DFT results

r2SCAN run on monoclinic NbIr₃Rb₂O₁₂ (C2) finished: electrons per atom (filled shells, Rb 4p) = 6.0, band centre from the Fermi level (filled shells, Rb 4p) = -10.09 eV, electrons per atom (filled shells, Ir 5d) = 6.1, band centre from the Fermi level (filled shells, Ir 5d) = -5.13 eV, electrons per atom (filled shells, Nb 4d) = 2.6, band centre from the Fermi level (filled shells, Nb 4d) = -4.66 eV
r2SCAN+rVV10 run on YInPo2 (R-3m) finished: states at the Fermi level = 0.016 per eV per atom
r2SCAN run on tetragonal GaPt₅P (P4/mmm), Ga 2p XPS peak, reference: gallium, in space group 64 finished: binding energy from the Fermi level = 1117.18 eV, binding energy shift = 0.78 eV, initial state part of the shift = 0.26 eV, screening part of the shift = 0.52 eV
r2SCAN+U run on trigonal V₂Mn₅Pb₃O₁₆ (P3̄m1) (remark: the magnetic order is undecided) finished: largest atomic moment = 4.07 μB, magnetisation = 0.68 T, lead of parallel spins over the best other order = 0.0 meV per magnetic atom
r2SCAN + SOC run on tetragonal Ca₅Sb₃F (I4/mcm), CB electrons (remark: The undoped crystal's own electrons and holes change the coefficient by 10 μV/K or more up to 10¹⁸ per cm³ at 600 K and up to 10¹⁹ at 900 K, and the second set's often at heavier doping and lower temperature too. Those values hang on the gap, and on giving electrons and holes the same relaxation time. r2SCAN usually makes a gap too narrow. HSE06 gives these bands a gap of 0.81 eV) finished: Seebeck coefficient at 600 K (doping 1e+18 per cm³) = -599 μV/K, Seebeck coefficient at 600 K (doping 1e+19 per cm³) = -424 μV/K, Seebeck coefficient at 600 K (doping 1e+20 per cm³) = -234 μV/K, Seebeck coefficient at 600 K (doping 1e+21 per cm³) = -80 μV/K
r2SCAN+rVV10 run on a-AlYOx (Al:Y = 69:31) (remark: a learned potential made the glass) finished: harmonic heat capacity (500 K) = 0.762 J/(g K), harmonic heat capacity (600 K) = 0.796 J/(g K)
r2SCAN run on monoclinic Ag₂Pd₂Mg (C2/m) finished: permittivity at 633 nm (ε1) = -6.2, permittivity at 633 nm (ε2) = 10
r2SCAN+U run on orthorhombic MoNa₂RbF₆ (Pnnm) finished: Curie Weiss temperature = -0.13 K
HSE06 + SOC run on hexagonal CrBa₃N₃ (P6₃/m), hole carriers finished: highest power factor over relaxation time (300 K) = 0.017 ×10¹⁰ W/(m K² s)
r2SCAN run on orthorhombic Co₂FeB (Pnma) finished: highest mode slope = 3.9 cm-1/GPa, highest mode Gruneisen parameter = 1.43, least Gruneisen parameter of modes from 50 cm-1 = 0.6, bulk modulus = 233 GPa
BEEF-vdW run on hexagonal rubidium dibromoiodide (RbIBr₂) (P6₃/mmc), using the KIBr₂ cell parameters finished: theoretical band gap = 1.71 eV
r2SCAN run on Y3FeGe3 (C2/m) finished: states at the Fermi level per eV per atom of its element (Y 4d) = 0.53, states at the Fermi level per eV per atom of its element (Fe 3d) = 0.69, states at the Fermi level per eV per atom of its element (Ge 4s) = 0.010, states at the Fermi level per eV per atom of its element (Ge 4p) = 0.15
r2SCAN run on cubic ZnTi₃ (Pm3̄n) finished: absorption of a small sphere in water (400 to 700 nm) = 17 μm²/μm³, absorption of a small sphere in water (700 to 1350 nm) = 3.5 μm²/μm³
r2SCAN run on MgCr2S4 (Fd-3m) finished: nearest neighbours (Cr–S) = 2.42 Å, nearest neighbours (Mg–S) = 2.43 Å
r2SCAN+U run on orthorhombic VCsOF₃ (Pbam) finished: mean spins with what they induce (V) = 1 μB
r2SCAN+rVV10 run on tetragonal RuYLa (I4mm) finished: electrons per atom (filled shells, Ru 4d) = 7.4, band centre from the Fermi level (filled shells, Ru 4d) = -2.02 eV